Computed values

r2SCAN+rVV10 gives Ca1 Pa2 Se6 (C2/m, monoclinic) a volume of the unit cell of 590.0 Å³ and a number of atoms in the cell of 18.
r²SCAN gives Cs2 F6 Na1 Ti1 (Fm-3m, cubic) a unit-cell volume of 672.8 Å³ and a number of atoms in the cell of 40.
BEEF-vdW gives pyrochlore La<sub>2</sub>Hf<sub>2</sub>O<sub>7</sub> (Fd-3m, cubic) a volume of the conventional unit cell (88 atoms) of 1281 Å³.
r2SCAN+rVV10 gives Ba2NbSbO6 (R3) a unit cell volume (hexagonal axes) of 478.2 Å³ and a number of formula units Z of 3.
r2SCAN+rVV10 predicts that Br4 Cs2 Pt1 (P4/mmm, tetragonal) has a volume of the unit cell (Z = 1) of 282.3 Å³.
r2SCAN+D3(BJ)-ATM predicts that S6 Ti1 Zr1 (Pm, monoclinic) has a conventional cell volume of 158.7 Å³ and a number of formula units Z of 1.
r²SCAN gives Au4 Mg1 Pd1 (C2/m, monoclinic) a conventional cell volume (Z = 2) of 202.6 Å³ and a volume per atom of 16.88 Å³.
MACE-MPA-0 (machine-learned potential) predicts that Ga2Al2N3P (Cm) has a cell volume (Z = 2) of 215.4 Å³ and a volume per atom of 13.46 Å³.
r²SCAN predicts that LuGaO3 (P63/mmc) has a unit cell volume of 119.1 Å³ and a number of formula units Z of 2.
GGA-PBEsol gives PdPb2 (I4/mcm) a unit cell volume (Z = 4) of 274.0 Å³.
GGA-PBEsol gives As1 Au1 Cs2 (Cmcm, orthorhombic) a unit-cell volume (Z = 4) of 560.5 Å³.
r2SCAN+D3(BJ) gives Al1 H3 (Immm, orthorhombic) a volume of the conventional unit cell of 69.79 Å³, a number of formula units Z of 2 and a volume per atom of 8.723 Å³.